Calculated properties

## Al$_{4}$SbAs$_{3}$ (P-43m)
DFT (r2SCAN) results
volume of the conventional unit cell: 195.5 Å³
number of formula units Z: 1

## Lu5Ge3 (P63/mcm)
MS2 results
unit cell volume: 355.8 Å³
number of atoms in the cell: 16